Simulation summary

Sc4P3Se (Cmmm) by DFT (r2SCAN) (remark: metallic, and in good metals electrons carry most of the heat) => electron thermal conductivity ke at 300 K (WF law) 50 W m⁻¹ K⁻¹, B/G ratio 1.42, vl 7.14 km/s, vt 4.31 km/s, Debye sound velocity vD 4.76 km/s, ΘD 530 K, minimum phonon thermal conductivity 1.2 W m⁻¹ K⁻¹
Sc₃PtZn₃Si₂ (No. 189) by DFT (r2SCAN) (remark: metallic, and in good metals electrons carry most of the heat) => electron thermal conductivity ke at 300 K (WF law) 17 W m⁻¹ K⁻¹, B/G ratio 1.99, vl 5.42 km/s, vt 2.98 km/s, Debye sound velocity vD 3.32 km/s, ΘD 386 K, minimum phonon thermal conductivity 0.96 W m⁻¹ K⁻¹
TaWB (No. 63) by DFT (r2SCAN) (remark: metallic, and in good metals electrons carry most of the heat) => electron thermal conductivity ke at 300 K (WF law) 55 W m⁻¹ K⁻¹, B/G ratio 1.59, vl 5.91 km/s, vt 3.46 km/s, Debye sound velocity vD 3.83 km/s, ΘD 488 K, minimum phonon thermal conductivity 1.3 W m⁻¹ K⁻¹
W₃Si₄ (No. 139) by DFT (r2SCAN) (remark: metallic, and in good metals electrons carry most of the heat) => electron thermal conductivity ke at 300 K (WF law) 37 W m⁻¹ K⁻¹, B/G ratio 1.29, vl 6.63 km/s, vt 4.10 km/s, Debye sound velocity vD 4.52 km/s, ΘD 562 K, minimum phonon thermal conductivity 1.4 W m⁻¹ K⁻¹
BaMg₂Pb₂ (No. 129) by DFT (r2SCAN) (remark: metallic, and in good metals electrons carry most of the heat) => electron thermal conductivity ke at 300 K (WF law) 32 W m⁻¹ K⁻¹, B/G ratio 1.82, vl 3.11 km/s, vt 1.75 km/s, Debye sound velocity vD 1.95 km/s, ΘD 186 K, minimum phonon thermal conductivity 0.38 W m⁻¹ K⁻¹
Hf₂Rh₆C (No. 225) by DFT (r2SCAN) (remark: metallic, and in good metals electrons carry most of the heat) => electron thermal conductivity ke at 300 K (WF law) 35 W m⁻¹ K⁻¹, B/G ratio 2.28, vl 5.52 km/s, vt 2.91 km/s, Debye sound velocity vD 3.25 km/s, ΘD 401 K, minimum phonon thermal conductivity 1.1 W m⁻¹ K⁻¹
WMo₅ (No. 12) by DFT (r2SCAN) (remark: metallic, and in good metals electrons carry most of the heat) => electron thermal conductivity ke at 300 K (WF law) 130 W m⁻¹ K⁻¹, B/G ratio 2.11, vl 6.26 km/s, vt 3.37 km/s, Debye sound velocity vD 3.77 km/s, ΘD 448 K, minimum phonon thermal conductivity 1.2 W m⁻¹ K⁻¹
ErIr₃B₂ (No. 191) by DFT (r2SCAN) (remark: metallic, and in good metals electrons carry most of the heat) => electron thermal conductivity ke at 300 K (WF law) 14 W m⁻¹ K⁻¹, B/G ratio 1.97, vl 5.31 km/s, vt 2.92 km/s, Debye sound velocity vD 3.25 km/s, ΘD 409 K, minimum phonon thermal conductivity 1.1 W m⁻¹ K⁻¹
LaPd2Ga (R-3m) by DFT (r2SCAN) (remark: metallic, and in good metals electrons carry most of the heat) => electron thermal conductivity ke at 300 K (WF law) 36 W m⁻¹ K⁻¹, B/G ratio 3.13, vl 3.93 km/s, vt 1.86 km/s, Debye sound velocity vD 2.10 km/s, ΘD 227 K, minimum phonon thermal conductivity 0.56 W m⁻¹ K⁻¹
RhSn2 (I4/mcm) by DFT (r2SCAN) (remark: metallic, and in good metals electrons carry most of the heat) => electron thermal conductivity ke at 300 K (WF law) 39 W m⁻¹ K⁻¹, B/G ratio 2.24, vl 4.53 km/s, vt 2.39 km/s, Debye sound velocity vD 2.68 km/s, ΘD 295 K, minimum phonon thermal conductivity 0.71 W m⁻¹ K⁻¹
TiVN (P4/nmm) by DFT (r2SCAN) (remark: metallic, and in good metals electrons carry most of the heat) => electron thermal conductivity ke at 300 K (WF law) 45 W m⁻¹ K⁻¹, B/G ratio 1.73, vl 8.67 km/s, vt 4.96 km/s, Debye sound velocity vD 5.51 km/s, ΘD 738 K, minimum phonon thermal conductivity 2.1 W m⁻¹ K⁻¹
SrCuZnGe₂ (No. 119) by DFT (r2SCAN) (remark: metallic, and in good metals electrons carry most of the heat) => electron thermal conductivity ke at 300 K (WF law) 49 W m⁻¹ K⁻¹, B/G ratio 1.50, vl 4.68 km/s, vt 2.78 km/s, Debye sound velocity vD 3.08 km/s, ΘD 342 K, minimum phonon thermal conductivity 0.80 W m⁻¹ K⁻¹